First-principles data

At the r²SCAN+rVV10 level, γ-UO4H2 shows a unit-cell volume of 175.6 Å³ and a number of atoms in the cell of 14.
At the optB86b-vdW level, CdGeP2 chalcopyrite shows a unit-cell volume (16 atoms) of 361.6 Å³.